DFT results

r2SCAN meta-GGA predicts that Al3Pt4La2 [Cmce, no. 64] has a plasma frequency of 2.69 eV, a rms Fermi velocity of 3.39 ×10⁵ m/s, a resistivity times mean free path of 25.1 ×10⁻¹⁶ Ω m², a lowest plasma frequency of 2.39 eV, a highest plasma frequency of 3.13 eV and a resistivity times mean free path along best axis of 17.9 ×10⁻¹⁶ Ω m².
r2SCAN meta-GGA predicts that TiYAs [I4/mmm, no. 139] has a plasma frequency of 2.38 eV, a rms Fermi velocity of 2.74 ×10⁵ m/s, a resistivity times mean free path of 24.7 ×10⁻¹⁶ Ω m², a lowest plasma frequency of 1.82 eV, a highest plasma frequency of 2.62 eV and a resistivity times mean free path along best axis of 20.6 ×10⁻¹⁶ Ω m².
r2SCAN meta-GGA predicts that Al4Ga3Sr2Ge [P-4m2, no. 115] has a plasma frequency of 4.92 eV, a rms Fermi velocity of 9.46 ×10⁵ m/s, a resistivity times mean free path of 21.3 ×10⁻¹⁶ Ω m², a lowest plasma frequency of 1.68 eV, a highest plasma frequency of 5.91 eV and a resistivity times mean free path along best axis of 15.2 ×10⁻¹⁶ Ω m².
r2SCAN meta-GGA predicts that CuRhY2 [P2_1/m, no. 11] has a plasma frequency of 3.88 eV, a rms Fermi velocity of 4.02 ×10⁵ m/s, a resistivity times mean free path of 14.1 ×10⁻¹⁶ Ω m², a lowest plasma frequency of 3.07 eV, a highest plasma frequency of 4.55 eV and a resistivity times mean free path along best axis of 10.3 ×10⁻¹⁶ Ω m².
r2SCAN meta-GGA gives GaCo4Mn2Si [R-3m, no. 166] a plasma frequency of 3.38 eV, a rms Fermi velocity of 3.49 ×10⁵ m/s, a resistivity times mean free path of 16.6 ×10⁻¹⁶ Ω m², a lowest plasma frequency of 3.30 eV, a highest plasma frequency of 3.54 eV and a resistivity times mean free path along best axis of 15.4 ×10⁻¹⁶ Ω m².
r2SCAN meta-GGA predicts that Ca3Zn9Ge2 [Immm] has a plasma frequency of 4.53 eV, a rms Fermi velocity of 6.31 ×10⁵ m/s, a resistivity times mean free path of 16.1 ×10⁻¹⁶ Ω m², a lowest plasma frequency of 3.85 eV, a highest plasma frequency of 5.52 eV and a resistivity times mean free path along best axis of 11.2 ×10⁻¹⁶ Ω m².
r2SCAN meta-GGA gives IrGdGe2 [Immm, no. 71] a plasma frequency of 3.10 eV, a rms Fermi velocity of 4.90 ×10⁵ m/s, a resistivity times mean free path of 26.4 ×10⁻¹⁶ Ω m², a lowest plasma frequency of 2.13 eV, a highest plasma frequency of 4.40 eV and a resistivity times mean free path along best axis of 13.4 ×10⁻¹⁶ Ω m².
r2SCAN meta-GGA gives PdCa2 [Pnma, no. 62] a plasma frequency of 3.09 eV, a rms Fermi velocity of 4.70 ×10⁵ m/s, a resistivity times mean free path of 25.1 ×10⁻¹⁶ Ω m², a lowest plasma frequency of 3.02 eV, a highest plasma frequency of 3.15 eV and a resistivity times mean free path along best axis of 24.0 ×10⁻¹⁶ Ω m².
r2SCAN meta-GGA predicts that Al2RuZr6 [P-62m, no. 189] has a plasma frequency of 3.51 eV, a rms Fermi velocity of 2.97 ×10⁵ m/s, a resistivity times mean free path of 13.6 ×10⁻¹⁶ Ω m², a lowest plasma frequency of 2.22 eV, a highest plasma frequency of 5.21 eV and a resistivity times mean free path along best axis of 7.25 ×10⁻¹⁶ Ω m².
r2SCAN meta-GGA gives PtCo3Fe2 [P-1, no. 2] a plasma frequency of 5.60 eV, a rms Fermi velocity of 4.82 ×10⁵ m/s, a resistivity times mean free path of 10.8 ×10⁻¹⁶ Ω m², a lowest plasma frequency of 5.40 eV, a highest plasma frequency of 5.84 eV and a resistivity times mean free path along best axis of 9.53 ×10⁻¹⁶ Ω m².
r2SCAN meta-GGA predicts that AlIrSc [Pnma, no. 62] has a plasma frequency of 3.57 eV, a rms Fermi velocity of 3.89 ×10⁵ m/s, a resistivity times mean free path of 16.1 ×10⁻¹⁶ Ω m², a lowest plasma frequency of 2.20 eV, a highest plasma frequency of 4.57 eV and a resistivity times mean free path along best axis of 9.98 ×10⁻¹⁶ Ω m².
r2SCAN meta-GGA predicts that Au5Mg [C2/m, no. 12] has a plasma frequency of 7.31 eV, a rms Fermi velocity of 11.2 ×10⁵ m/s, a resistivity times mean free path of 10.7 ×10⁻¹⁶ Ω m², a lowest plasma frequency of 6.90 eV, a highest plasma frequency of 7.99 eV and a resistivity times mean free path along best axis of 9.28 ×10⁻¹⁶ Ω m².
r2SCAN meta-GGA gives NiZr3As2 [Pnma, no. 62] a plasma frequency of 2.60 eV, a rms Fermi velocity of 3.06 ×10⁵ m/s, a resistivity times mean free path of 23.7 ×10⁻¹⁶ Ω m², a lowest plasma frequency of 1.61 eV, a highest plasma frequency of 3.43 eV and a resistivity times mean free path along best axis of 13.4 ×10⁻¹⁶ Ω m².
r2SCAN meta-GGA predicts that ScBiS2 [R-3m, no. 166] has a plasma frequency of 4.40 eV, a rms Fermi velocity of 11.4 ×10⁵ m/s, a resistivity times mean free path of 29.1 ×10⁻¹⁶ Ω m², a lowest plasma frequency of 0.63 eV, a highest plasma frequency of 5.37 eV and a resistivity times mean free path along best axis of 19.5 ×10⁻¹⁶ Ω m².
r2SCAN meta-GGA predicts that BiSnAg2 [P4/mmm, no. 123] has a plasma frequency of 7.04 eV, a rms Fermi velocity of 11.0 ×10⁵ m/s, a resistivity times mean free path of 11.5 ×10⁻¹⁶ Ω m², a lowest plasma frequency of 6.47 eV, a highest plasma frequency of 7.31 eV and a resistivity times mean free path along best axis of 10.5 ×10⁻¹⁶ Ω m².
r2SCAN+U gives FeCoSr2O6 [I4/mmm, no. 139] a plasma frequency of 2.24 eV, a rms Fermi velocity of 4.40 ×10⁵ m/s, a resistivity times mean free path of 48.3 ×10⁻¹⁶ Ω m², a lowest plasma frequency of 2.06 eV, a highest plasma frequency of 2.56 eV and a resistivity times mean free path along best axis of 38.7 ×10⁻¹⁶ Ω m².
r2SCAN meta-GGA gives La3MgP2N6 [P-3m1] a plasma frequency of 1.77 eV, a rms Fermi velocity of 2.91 ×10⁵ m/s, a resistivity times mean free path of 46.9 ×10⁻¹⁶ Ω m², a lowest plasma frequency of 0.77 eV, a highest plasma frequency of 2.87 eV and a resistivity times mean free path along best axis of 18.3 ×10⁻¹⁶ Ω m².
r2SCAN meta-GGA gives PdCaGe [Pnma, no. 62] a plasma frequency of 3.96 eV, a rms Fermi velocity of 4.92 ×10⁵ m/s, a resistivity times mean free path of 16.9 ×10⁻¹⁶ Ω m², a lowest plasma frequency of 3.38 eV, a highest plasma frequency of 4.43 eV and a resistivity times mean free path along best axis of 13.5 ×10⁻¹⁶ Ω m².
r2SCAN meta-GGA gives IrNbTi2 [P4_2/mmc, no. 131] a plasma frequency of 4.01 eV, a rms Fermi velocity of 3.74 ×10⁵ m/s, a resistivity times mean free path of 12.0 ×10⁻¹⁶ Ω m², a lowest plasma frequency of 3.61 eV, a highest plasma frequency of 4.20 eV and a resistivity times mean free path along best axis of 11.1 ×10⁻¹⁶ Ω m².
r2SCAN+rVV10 gives Au2Y6TeSe3 [C2/m, no. 12] a plasma frequency of 2.70 eV, a rms Fermi velocity of 4.29 ×10⁵ m/s, a resistivity times mean free path of 30.7 ×10⁻¹⁶ Ω m², a lowest plasma frequency of 2.31 eV, a highest plasma frequency of 3.06 eV and a resistivity times mean free path along best axis of 24.8 ×10⁻¹⁶ Ω m².
r2SCAN meta-GGA gives Ni3S [C2, no. 5] a plasma frequency of 2.46 eV, a rms Fermi velocity of 1.89 ×10⁵ m/s, a resistivity times mean free path of 17.6 ×10⁻¹⁶ Ω m², a lowest plasma frequency of 2.22 eV, a highest plasma frequency of 2.68 eV and a resistivity times mean free path along best axis of 15.9 ×10⁻¹⁶ Ω m².
r2SCAN meta-GGA gives InZnHf2 [I4/mmm, no. 139] a plasma frequency of 4.57 eV, a rms Fermi velocity of 4.71 ×10⁵ m/s, a resistivity times mean free path of 11.9 ×10⁻¹⁶ Ω m², a lowest plasma frequency of 3.55 eV, a highest plasma frequency of 5.00 eV and a resistivity times mean free path along best axis of 9.87 ×10⁻¹⁶ Ω m².
r2SCAN meta-GGA predicts that CuLaGe3 [P2/m, no. 10] has a plasma frequency of 2.92 eV, a rms Fermi velocity of 5.53 ×10⁵ m/s, a resistivity times mean free path of 34.1 ×10⁻¹⁶ Ω m², a lowest plasma frequency of 1.97 eV, a highest plasma frequency of 3.39 eV and a resistivity times mean free path along best axis of 27.6 ×10⁻¹⁶ Ω m².
r2SCAN meta-GGA gives Ca6PtZn5 [Cmmm] a plasma frequency of 5.01 eV, a rms Fermi velocity of 6.01 ×10⁵ m/s, a resistivity times mean free path of 12.6 ×10⁻¹⁶ Ω m², a lowest plasma frequency of 4.67 eV, a highest plasma frequency of 5.22 eV and a resistivity times mean free path along best axis of 11.6 ×10⁻¹⁶ Ω m².